PbSnBa₂O₆ (space group P4/mmm, no. 123) was studied in GGA-PBEsol, where its unit-cell volume equals 149.5 Å³, its number of formula units Z equals 1 and its volume per atom equals 14.95 Å³.
MoSrS₄ (space group I4₁/amd, no. 141) was studied in PET-OMAD-S (machine-learned potential), where its unit-cell volume (Z = 4) equals 673.1 Å³.
Within HSE, triclinic CaGe₂O₅ is found to have a unit-cell volume (16 atoms) of 182.7 Å³.
BaGa2Al2O7 (space group R32) was studied in GGA-PBEsol, where its unit-cell volume (hexagonal axes) equals 648.8 Å³ and its number of atoms in the cell equals 36.
Zn₂MgSbS₄ (space group I-42m, no. 121) was studied in PET-OMat-S (machine-learned potential), where its unit-cell volume (Z = 2) equals 379.9 Å³ and its volume per atom equals 23.74 Å³.
Within CHGNet 0.3.0 (machine-learned potential), Sn₂RbKO₃ (space group R-3m, no. 166) is found to have a unit-cell volume (hexagonal axes, 21 atoms) of 518.7 Å³.
Within GGA-PBEsol, AlRu₃Ti₂ (space group Cmmm, no. 65) is found to have a unit-cell volume (12 atoms) of 165.6 Å³.
Within PET-MAD-S 1.6 (machine-learned potential), LaAg3Si2 (space group Cmmm) is found to have a unit-cell volume (Z = 2) of 233.9 Å³.
AgPdFe₂ (space group P4/mmm, no. 123) was studied in r²SCAN, where its unit-cell volume (16 atoms) equals 225.0 Å³.
Within r²SCAN, RbLiZnSe2 (space group I-4m2) is found to have a unit-cell volume of 243.7 Å³, a number of atoms in the cell of 10 and a volume per atom of 24.37 Å³.
Within PET-MAD-S 1.6 (machine-learned potential), AuRb₂CsC₄N₄ (space group Cc, no. 9) is found to have a unit-cell volume (48 atoms) of 1127 Å³.
Cd(OH)Cl (space group P-3m1) was studied in HSE06+D3, where its unit-cell volume (8 atoms) equals 119.9 Å³.
Within GGA-PBE, PbBaTeSe (space group R3m, no. 160) is found to have a unit-cell volume (hexagonal axes, 12 atoms) of 438.9 Å³.
Within rev-vdW-DF2, HgSe (space group R3m, no. 160) is found to have a unit-cell volume (hexagonal axes, 18 atoms) of 553.1 Å³ and a volume per atom of 30.73 Å³.
Within r²SCAN, Ga₂CaTe₄ (space group I422, no. 97) is found to have a unit-cell volume of 443.9 Å³ and a number of atoms in the cell of 14.
Bi₄Cd₄Sr₃BaS₂ (space group Amm2, no. 38) was studied in optPBE-vdW, where its unit-cell volume (28 atoms) equals 928.2 Å³.